Calculated properties

## BaGeTeO6 (space group P312, No. 149), O self-interstitial (O_{i})
r²SCAN with HSE06 band edges results
zero-phonon line energy E_ZPL for capture of an electron by the defect with charge +1: 3.23 eV
Franck-Condon shift d_FC for capture of an electron by a center of charge +1: 1.57 eV
mean energy of the phonons coupled to electron capture by a center of charge +1: 68 meV
lower limit of the Huang-Rhys parameter for electron capture at q = +1: 22.9
classical CC-diagram barrier to nonradiative electron trapping by a defect of charge +1: 0.44 eV
emission peak energy for radiative electron capture in charge state +1: 1.66 eV

## Sn4AsTe3 (space group P4/mmm, No. 123)
r²SCAN+rVV10 results
ε_1 at 633 nm: -27
Im(ε) at 633 nm: 47

## wurtzite zinc oxide (space group P63mc, No. 186), S–vacancy defect pair (S_{O}–V_{O})
HSE06 results
remark: the host may rearrange around S_O(+2)
binding energy E_b (positive if bound) for p-type limit, E_F = E_v: -0.04 eV

## K2ScInO4 (space group P2/m, No. 10)
SevenNet-0 (machine-learned potential) results
wavenumber of the lowest-lying optical phonon at the Brillouin zone centre (negative if imaginary): 105.7 1/cm

## Fe3AuN (space group Pm-3m, No. 221)
r²SCAN results
remark: metallic, and in good metals electrons carry most of the heat
ratio of bulk to shear moduli (K/G): 2.27
speed of sound (longitudinal): 5.43 km/s
speed of sound (transverse waves): 2.86 km/s
average sound velocity: 3.20 km/s
θ_D: 420 K
minimum lattice thermal conductivity: 1.2 W m⁻¹ K⁻¹

## cubic GaN (110)/Ba3P4 (100) stack
r²SCAN+rVV10 results
shortest interfacial contact distance: 1.81 Å

## Cs4Mn3Cl10 (space group I4/mmm, No. 139)
r²SCAN+U+rVV10 results
Néel temperature T_N: 61 K
mean-field ordering temperature: 110 K
paramagnetic Curie temperature θ_p: -134 K
total magnon bandwidth W_mag: 12 meV
spin-wave velocity v_sw (maximum): 5.5 km/s

## Cs2NaCeCl6 (space group Fm-3m, No. 225), Ba substitutional on Cs (Ba_{Cs}), 1 out of 8
r²SCAN results
net μ_spin per cell: 5 μB
highest spin moment of any atom: 1.202 μB

## Co2NiIrAl4 (space group R-3m, No. 166)
r²SCAN results
average Co Bader charge: -1.27 e
average Ni Bader charge: -1.94 e
average Ir Bader charge: -3.65 e
average Al Bader charge: 2.03 e

## Sr2Mg2Pd2SnGe3 (space group C2, No. 5)
PBEsol results
longitudinal sound velocity v_l (polycrystalline): 4.367 km/s
transverse elastic wave velocity in the polycrystal: 2.419 km/s
Debye temperature from elastic constants: 289.1 K

## Ba6Y2Al4O15 (space group P2/c, No. 13)
r²SCAN results
E_hull: 0.0 meV atom⁻¹
cohesive energy (E_coh): 6.19 eV atom⁻¹
density: 5.27 g/cm^3
experiment: Ba6Y2Al4O15 (monoclinic): density 5.281 g/cm³ (X-ray density)

## Y8GeSe3S3 (space group R-3m, No. 166)
r²SCAN results
reflectance at a wavelength of 450 nm: 27 %
reflectance at a wavelength of 550 nm: 34 %
reflectance at a wavelength of 633 nm: 41 %
reflectance at a wavelength of 650 nm: 45 %

## Li2CaGeCl6 (space group C2/c, No. 15)
r²SCAN+rVV10 results
conduction-band effective mass along the [10−1] axis: 1.0 m₀
electron effective mass along [010]: 7.7 m₀
electron mass 26° off the ab-plane normal: 8.3 m₀

## HfVGe (space group I4/mmm, No. 139)
r²SCAN results
averaged Hf self-IFC: 190 N/m
averaged V self-IFC: 169 N/m
averaged Ge self-IFC: 201 N/m

## ZnBe2Se3 (space group Cc, No. 9)
r²SCAN shifted to the HSE06 gap results
refractive index at 17° from [001] at a wavelength of 589 nm: 2.48
refractive index n along [010] at λ = 589 nm: 2.50
refractive index at 589 nm in a direction 36° from the a axis: 2.50

## SrWO4 (001) deposited on In2S3 (001)
r²SCAN+rVV10 with HSE06 band edges results
barrier height for holes going from SrWO4 to In2S3: -2.28 eV
barrier height for electrons going from In2S3 to SrWO4: 1.74 eV